Calculated properties

- VRbOBr₄ (#5), neutral H at an interstitial site (Hᵢ), 28-atom supercell: HSE06+D3(BJ) (remark: doubtful: differences from other cells or methods may come from unequal k-meshes, smearings or other settings) largest spin moment on one atom 0.855 μB
- boron carbide (B₁₃C₂), (101̄1) facet, outermost layer a half-occupied layer of B, subsurface C: r²SCAN surface energy 3.00 J/m²
- NbTa₃Ti(010) slab (#12), outermost layer NbTa3Ti, subsurface NbTa3Ti: r²SCAN work function 4.58 eV
- La2AgZn2 (P4/mbm): r²SCAN mean Bader charge (La) 1.08 e, mean Bader charge (Ag) -0.86 e, mean Bader charge (Zn) -0.65 e
- Sr6Ca2MnFe7O24 (Cmm2): r2SCAN+U field gradient Vzz (Ca) -0.27 ×10²¹ V/m², field gradient's asymmetry (Ca) 0.27, quadrupole coupling size (Ca) 0.262 MHz, highest NQR line (Ca) 0.056 MHz, field gradient Vzz (Mn) 0.13 ×10²¹ V/m², field gradient's asymmetry (Mn) 0.61
- AgZrIn (#194), lattice fixed to that of MgZrAg: r²SCAN resistivity from phonons at 300 K (in the basal plane) 100.8 μΩ cm, resistivity from phonons at 300 K (along c) 15.17 μΩ cm, electron-phonon coupling constant λ 0.729, electrons' mean free path at 300 K 3.369 nm
- Cu₆Pd₆Ca (#71): r²SCAN colour CIELAB (L*) 79, colour CIELAB (a*) 2, colour CIELAB (b*) 5, colour CIELAB (C*) 5
- MnCsI₂Cl (#123): r2SCAN+U+rVV10 electrons per atom (filled shells, Cl 3p) 5.7, band centre from the valence band top (filled shells, Cl 3p) -2.45 eV
- AlYCd (#194): GGA-PBEsol elastic constant C33 87.99 GPa, elastic constant C44 55.32 GPa, Poisson's ratio (Hill average) 0.233, longitudinal speed of sound in a polycrystal 4.859 km/s, transverse speed of sound in a polycrystal 2.868 km/s, elastic Debye temperature 337.1 K
- Al₅PdY₃(101̄0) slab (#189), film 12.1 angstroms in thickness: SOGGA (remark: doubtful: it includes the strain energy of another functional's geometry) surface energy 1.65 J/m²
- PdBi₂CaO₆ (#146): r²SCAN energy of formation -1.43 eV per atom
- USb2O6 (C2/m): HSE computed least direct gap 2.60 eV, computed band gap with spin-orbit coupling 2.45 eV, computed least direct gap with spin-orbit coupling 2.45 eV
- delta-Mn₂GeO₄, 600 K: r2SCAN+U median free path (heat carriers) 8.7 nm, median speed (heat carriers) 3.5 km/s, median lifetime (heat carriers) 2.0 ps
- OsTlH₂Br₈ (#12): r2SCAN+rVV10 energy above hull 19 meV/atom, cohesive energy 2.65 eV/atom, density 5.14 g/cm³, formation energy with spin-orbit coupling -0.344 eV/atom
- Rh₄NiMn₅ (#123): r²SCAN colour CIELAB (L*) 78, colour CIELAB (a*) 3, colour CIELAB (b*) 10, colour CIELAB (C*) 10
- tetragonal GeO₂: r²SCAN percent change of axes for 1 percent of volume (a) 0.42, percent change of axes for 1 percent of volume (c) 0.15
- NiCoZrSi₂ (#119), +1% strain applied along the [001] axis: r²SCAN computed band gap 0.00 eV
- SnInBa₂Te₅ (#36): r2SCAN+rVV10 resistivity times mean free path along worst axis 646 ×10⁻¹⁶ Ω m²
- In₃LiSb₂Te₂ (#115): GGA-PBEsol elastic constant C33 39.04 GPa, elastic constant C44 16.36 GPa, Poisson's ratio (Hill average) 0.306, longitudinal speed of sound in a polycrystal 3.137 km/s, transverse speed of sound in a polycrystal 1.659 km/s, elastic Debye temperature 171.3 K
- Al₅PdRhCa (#44): r²SCAN field gradient Vzz (Pd) -2.49 ×10²¹ V/m², field gradient's asymmetry (Pd) 0.61, quadrupole coupling size (Pd) 39.7 MHz, highest NQR line (Pd) 11.2 MHz
- Mo₃Ta₅ (#123): r2SCAN+SOC volume 17.0 Å³ per atom
- FeAs₄ (#12): r2SCAN + SOC (remark: The undoped crystal's own electrons and holes change the coefficient by 10 μV/K or more up to 10¹⁸ per cm³ at 300 K, up to 10¹⁹ at 600 K and up to 10²⁰ at 900 K, and the second set's often at heavier doping and lower temperature too. Those values hang on the gap, and on giving electrons and holes the same relaxation time. r2SCAN usually makes a gap too narrow. HSE06 gives these bands a gap of 0.66 eV) undoped carriers of each sign (300 K) 1.6e+17 per cm³, undoped carriers of each sign (600 K) 4.4e+18 per cm³, undoped carriers of each sign (900 K) 2.4e+19 per cm³
- SrCa3Hf4O12 (Pm), Al on Hf's site, site 2c at 0.99 0.25 0.46: HSE transition level above valence band (+2/+1) 0.96 eV, transition level below conduction band (+2/+1) 5.11 eV, transition level above valence band (+1/-1) 1.24 eV, transition level below conduction band (+1/-1) 4.83 eV
- Ca₅Si₂N₆ (#15): HSE computed least direct gap 3.54 eV, computed band gap with spin-orbit coupling 3.34 eV
- ScZr3Zn8 (P3m1): r²SCAN mean Bader charge (Sc) 1.39 e, mean Bader charge (Zr) 1.08 e, mean Bader charge (Zn) -0.58 e
- TiZr₂ (#62): r²SCAN permittivity at 633 nm (ε1) -5.5, permittivity at 633 nm (ε2) 30
- KIO₂Cl₂ (#63): r2SCAN+rVV10 shifted to the HSE06 gap refractive index at 589 nm (along a) 2.19, refractive index at 589 nm (along b) 1.66, refractive index at 589 nm (along c) 1.81
- NbBaF₆ (#166): r²SCAN electron density of states mass 18 m_e, effective density of conduction states at 300 K 1.9e+21 per cm³, distance to the next conduction band of its spin 0.00 eV, distance to the conduction bottom of the other spin 0.46 eV, hole mass 22 m_e, hole density of states mass 16 m_e
- PdCu₂AgF₈ (#12): r²SCAN site moments (Ag) 0.39 μB, site moments (Cu) 0.78 μB, site moments (Pd) -1.20 μB
- Nb₃KO₈ (#14): HSEsol computed band gap 4.52 eV [lab value: Nb3KO8 (Cmcm): optical gap 3.06 eV (solid-state synthesis, photocatalyst powder)]
- NaPr2(SO4)2F3 (C2/c), at 300 K: r²SCAN frequency below which heat is carried in 100 nm grains (50%) 58 cm-1, frequency below which heat is carried in 100 nm grains (90%) 183 cm-1
- FeB-type HfSi (#62), +1.5% (100) biaxial strain, out-of-plane dimension fixed: GGA-PBEsol computed band gap 0.00 eV